Computed values

Calculations on BaHoCo4O7 (Cmc21) with r²SCAN yield a Weiss constant θ without 4f-electron moments of -385 K.
Calculations on Co1 O8 P2 Sr1 (P-1, #2) with r2SCAN+U yield a C44 of 29.3 GPa, a C55 of 36.1 GPa, a C66 of 23.4 GPa, a C14 of 4.9 GPa, a C15 of 14.9 GPa and a C16 of 7.5 GPa.
Calculations on the magnesium mercury zinc selenide MgHg2Zn2Se5 (I-4m2, #119) with HSE yield a ΔE_f of -0.74 eV per atom.
With r2SCAN+rVV10, we obtain for C14H16Cl2N4O4 (C2/c, #15) an E_hull of 211 meV atom⁻¹, a cohesive energy (E_coh) of 4.80 eV per atom and a density of 1.61 g/cc.
Calculations on orthorhombic YCuS2(100)/orthorhombic CuSbS2(001) with r2SCAN+rVV10 with HSE06 band edges yield a valence band offset ΔE_v (positive if lower in CuSbS2) of -0.36 eV and a conduction band offset ΔE_c (positive if lower in CuSbS2) of 0.65 eV.
With HSE, we obtain for Rb3NdY2S6 (C2/m) (remark: 4f levels left out) a calculated smallest valence-to-conduction band separation at the same k-point of 3.55 eV.
Calculations on the yttrium aluminum germanide YAlGe (P-6m2, #187) with r²SCAN yield an average atomic basin volume of yttrium from Bader analysis of 16.8 Å³, an average atomic basin volume of aluminum from Bader analysis of 13.3 Å³ and an average atomic basin volume of germanium from Bader analysis of 31.9 Å³.
Calculations on BiInF6 (P3) with HSE (remark: doubtful: it relaxed to a cell whose proportions differ from the given one's by over 8%) yield a V/N of 19.2 Å³/atom.
With MS0, we obtain for F5 Fr1 Ge2 (I4/mmm, #139) a ΔE_f of -2.07 eV per atom.
Calculations on LuSi (lutetium monosilicide) (Cmcm, #63) with BLYP yield a ΔE_f of -0.62 eV per atom.
Calculations on Hf4 S6 Se4 Ti1 (P3m1, #156) (under uniaxial strain of +1% in the [1-100] direction) with PET-OMat-S+D3(BJ) (machine-learned potential) yield a lowest zone-center optical phonon frequency (negative if imaginary) of 15.72 cm-1.
Calculations on EuPtGa intermetallic (Pnma, #62) with r²SCAN yield a d ln μ/d ln V of the magnetic moment μ of 0.05 and a bulk modulus of 89.7 GPa.